Task: estimate the HSE06 with spin–orbit coupling result for Bi2S3 (bismuth sulfide) in R-3c, rhombohedral.
Answer: undoped carriers of each sign (600 K) 2.4e+16 per cm³ and undoped carriers of each sign (900 K) 6.7e+17 per cm³

Q: What does r2SCAN with spin–orbit coupling give for LaAsS in Pnma (remark: The undoped crystal's own electrons and holes change the coefficient by 10 μV/K or more up to 10¹⁸ per cm³ at 300 K, up to 10¹⁹ at 600 K and up to 10²⁰ at 900 K, and the second set's often at heavier doping and lower temperature too. Those values, of which some even have their sign reversed, hang on the gap, and on giving electrons and holes the same relaxation time. r2SCAN usually makes a gap too narrow. HSE06 gives these bands a gap of 0.10 eV)?
A: The undoped carriers of each sign (300 K) is 1.1e+18 per cm³, the undoped carriers of each sign (600 K) is 7.4e+18 per cm³ and the undoped carriers of each sign (900 K) is 2.1e+19 per cm³.

Task: estimate the r2SCAN with spin–orbit coupling result for YCu2ScTe4 in P2/m, monoclinic (remark: The undoped crystal's own electrons and holes change the coefficient by 10 μV/K or more up to 10¹⁸ per cm³ at 300 K, up to 10¹⁹ at 600 K and up to 10²⁰ at 900 K, and the second set's often at heavier doping and lower temperature too. Those values hang on the gap, and on giving electrons and holes the same relaxation time. r2SCAN usually makes a gap too narrow. HSE06 gives these bands a gap of 0.49 eV).
Answer: undoped carriers of each sign (300 K) 4.2e+17 per cm³, undoped carriers of each sign (600 K) 5e+18 per cm³ and undoped carriers of each sign (900 K) 1.7e+19 per cm³

Task: estimate the r2SCAN with spin–orbit coupling result for NaNbSe2 in P63/mmc (remark: The undoped crystal's own electrons and holes change the coefficient by 10 μV/K or more up to 10¹⁸ per cm³ at 600 K and up to 10¹⁹ at 900 K, and the second set's often at heavier doping and lower temperature too. Those values hang on the gap, and on giving electrons and holes the same relaxation time. r2SCAN usually makes a gap too narrow. HSE06 gives these bands a gap of 0.97 eV).
Answer: undoped carriers of each sign (600 K) 1.3e+17 per cm³ and undoped carriers of each sign (900 K) 2.6e+18 per cm³

Q: What does HSE06 with spin–orbit coupling give for GeSb2Te4 in R3m?
A: The undoped carriers of each sign (300 K) is 8.9e+18 per cm³, the undoped carriers of each sign (600 K) is 1.9e+19 per cm³ and the undoped carriers of each sign (900 K) is 3.8e+19 per cm³.